With r²SCAN, we obtain for BeMg3S4 [#121] a unit cell volume (Z = 2) of 324.8 Å³.
With HSEsol, we obtain for CsAgCl3 [#139] a unit cell volume of 556.2 Å³, a number of atoms in the cell of 20 and a volume per atom of 27.81 Å³.
With r2SCAN+U, we obtain for MnCl2 [#137] a unit cell volume of 163.2 Å³ and a number of atoms in the cell of 6.
With HSEsol, we obtain for Ba2P2S6 [P21/c] a unit cell volume of 506.6 Å³, a number of atoms in the cell of 20 and a volume per atom of 25.33 Å³.
Calculations on Ag2ScAlO4 [#166] with GGA-PBEsol yield a unit cell volume (hexagonal axes, Z = 6) of 588.1 Å³.
Calculations on Cu2CdSnSe4 [#25] with r²SCAN yield a unit cell volume (Z = 1) of 197.8 Å³.
Calculations on Ta4CN3 [Pm] with r²SCAN yield a unit cell volume (Z = 1) of 94.72 Å³.
With HISS, we obtain for MnZnGa [#129] (remark: doubtful) a unit cell volume of 101.7 Å³ and a number of formula units Z of 2.
With PET-OMAD-S (machine-learned potential), we obtain for Na2InPb [#194] a unit cell volume of 239.8 Å³ and a number of atoms in the cell of 8.
With HSE, we obtain for K2Pb2O3 [#155] a unit cell volume (hexagonal axes) of 483.0 Å³ and a number of atoms in the cell of 21.
With r2SCAN+rVV10, we obtain for CsRuNb2Te6 [P21/m] a unit cell volume (20 atoms) of 678.2 Å³ and a volume per atom of 33.91 Å³.
With PET-OMAD-S (machine-learned potential), we obtain for SrCuSF [#129] a unit cell volume of 129.9 Å³ and a number of formula units Z of 2.
Calculations on SrCa2MgO4 [#65] with MACE-MPA-0 (machine-learned potential) yield a unit cell volume (16 atoms) of 221.3 Å³ and a volume per atom of 13.83 Å³.
With revTPSS, we obtain for Ti5N6 [#143] a unit cell volume of 782.3 Å³ and a number of formula units Z of 7.
Calculations on HfTi2S5Se [#156] with r2SCAN+D3(BJ) yield a unit cell volume (9 atoms) of 186.1 Å³ and a volume per atom of 20.68 Å³.
Calculations on Ca2CdI5Br [#8] with rVV10 yield a unit cell volume of 681.5 Å³ and a number of atoms in the cell of 18.
With PET-OMat-S (machine-learned potential), we obtain for MgSn2HgSe4 [#65] a unit cell volume of 406.5 Å³ and a number of formula units Z of 2.
With GFN1-xTB (tight binding), we obtain for RuIr7 [#225] a unit cell volume of 481.0 Å³, a number of atoms in the cell of 32 and a volume per atom of 15.03 Å³.
With GGA-PBE, we obtain for AgAsS2 [#15] a unit cell volume of 336.5 Å³ and a number of atoms in the cell of 16.
With GGA-PBEsol, we obtain for SnPtS2Se2 [#44] a unit cell volume of 561.6 Å³ and a number of atoms in the cell of 24.
Calculations on Pd(SeO3)2 [P21/c] with r²SCAN yield a unit cell volume (18 atoms) of 259.7 Å³ and a volume per atom of 14.43 Å³.
With PET-OMat-S (machine-learned potential), we obtain for In3Ga2As3Sb2 [#22] a unit cell volume (40 atoms) of 1194 Å³ and a volume per atom of 29.86 Å³.
Calculations on HfZrO2 [#150] with r²SCAN yield a unit cell volume of 151.9 Å³ and a number of atoms in the cell of 12.
With r2SCAN+rVV10, we obtain for Pb4CdSTe4 [#160] a unit cell volume (hexagonal axes, 30 atoms) of 931.5 Å³ and a volume per atom of 31.05 Å³.